r²SCAN+D3(BJ)-ATM gives Zn5MgO6 (No. 164) (pressure: 6 GPa) a calculated smallest direct gap of 2.171 eV.

r²SCAN gives Cu2NbZrSi4 (No. 99) an absolute value of eQV_zz/h at the niobium nucleus of 24.4 MHz, a highest nuclear quadrupole resonance frequency of niobium of 4.06 MHz, a principal component of the electric field gradient at the copper site of 1.38 ×10²¹ V/m², an EFG asymmetry (Cu) of 0.09, an absolute value of eQV_zz/h at the copper nucleus of 7.32 MHz and a highest nuclear quadrupole resonance frequency of copper of 3.67 MHz.